When bismuth incorporated on the aluminum site in melt-quenched amorphous Al2O3 (mean of the individual site values) is calculated with DFT-HSE06 (remark: this method missed its lab check; a learned potential made the glass), the ε_vert(+2→+1) − E_VBM is 2.74 eV, the vertical (Franck–Condon) +2 → +1 transition level below the CBM is 2.70 eV, the ε_vert(+1→0) − E_VBM is 2.76 eV, the vertical (Franck–Condon) +1 → 0 transition level below the CBM is 2.68 eV, the ε_vert(-1→0) − E_VBM is 3.05 eV and the vertical (Franck–Condon) -1 → 0 transition level below the CBM is 2.42 eV.